Simulation summary

## Ba2Au3Al4Si (P-4m2)
r2SCAN results
number of 5p electrons per barium atom in filled states: 5.9
occupied Ba 5p band center relative to the Fermi level: -13.30 eV
number of 5d electrons per gold atom in filled states: 9.6
occupied Au 5d band center relative to the Fermi level: -5.20 eV
number of 3p electrons per aluminum atom in filled states: 2.4
occupied Al 3p band center relative to the Fermi level: -3.00 eV

## Pb2MgSe3 (P-3m1, trigonal), +1.2% (0001) biaxial strain
PBEsol results
conduction-band effective mass: 0.13 m₀

## PdLaSb3 (Pbcm, orthorhombic)
r²SCAN+rVV10 results
L* value: 77
a*: 1
b* coordinate in CIELAB colour space: 2
CIELAB chroma C*: 3

## B4P2AsSb (Pmm2, orthorhombic), under 15 GPa pressure
PET-OMAD-S (machine-learned potential) results
atomic volume: 12.3 Å³ per atom

## C28H34CdN6O10 (P-1)
r2SCAN results
band gap E_g neglecting spin-orbit coupling (r2SCAN): 3.55 eV

## ZnHg2BaF8 (P2/m, monoclinic)
r²SCAN shifted to the HSE06 gap results
lowest photon energy with direct absorption coefficient α_dir ≥ 1 μm⁻¹: 4.68 eV
calculated E_onset − E_g: 1.04 eV
lowest photon energy with direct absorption coefficient α_dir ≥ 10 μm⁻¹: 5.43 eV
direct absorption coefficient at 589 nm: 0.00 per μm
ideal PCE at 0.5 μm absorber thickness (direct transitions only): 0.0 %

## PdNiSr2O5 (Cmc2_1, orthorhombic)
r²SCAN+U results
number of 3d electrons per nickel atom in filled states: 8.2
occupied Ni 3d band centre relative to the VBM: -3.36 eV
number of 4d electrons per palladium atom in filled states: 8.0
occupied Pd 4d band centre relative to the VBM: -4.21 eV
number of 2p electrons per oxygen atom in filled states: 5.1
occupied O 2p band centre relative to the VBM: -2.79 eV

## AlSr2GeP (P2_1/m, monoclinic)
r²SCAN+rVV10 shifted to the HSE06 gap results
n_∞: 3.40
ε_inf: 11.5
refractive index n (λ = 589 nm): 3.48
long-wavelength refractive-index anisotropy: 0.647
birefringence Δn at 589 nm: 0.621
lowest photon energy with direct absorption coefficient α_dir ≥ 1 μm⁻¹: 1.27 eV

## CuAsSe (100) (Pnma, orthorhombic), t_film = 17.4 Å
r2SCAN results
specific surface energy: 0.38 J m⁻²

## ordered Hg0.25Cd0.75S (P-43m, cubic), cadmium vacancy
HSE06 results
remark: further charges may be stable
(+4/+2) charge transition level above the VBM: 0.36 eV
(+4/+2) charge transition level below the CBM: 1.30 eV
(+2/0) charge transition level above the VBM: 0.67 eV
(+2/0) charge transition level below the CBM: 0.99 eV
(0/-2) charge transition level above the VBM: 1.04 eV
(0/-2) charge transition level below the CBM: 0.62 eV

## Ba2CrF6 (Cmce)
r²SCAN + spin-orbit coupling results
Cr orbital moment for magnetization along the c axis: -0.028 μB

## Mo2VB2 (Cmmm, orthorhombic)
r2SCAN results
unscreened intraband plasma energy: 5.00 eV
smallest principal value of unscreened ħω_p: 4.25 eV
lowest volume plasmon energy E_p: 11.26 eV
fraction of incident sunlight absorbed by an opaque specimen: 41 %
daylight transmission at 10 nm thickness: 22 %
width of the hyperbolic region: 0.00 eV